Computed values

K4 Ni3 O6 (C2/m), NSP calculation by r2SCAN+U -> cell volume per atom 16.2 Å^3/atom